r2SCAN gives Cu2HgSiTeS3 (Cm) an energy of mixing from Cu2HgSiTe4 and Cu2HgSiS4 in the I-42m structure of 31.35 meV/atom.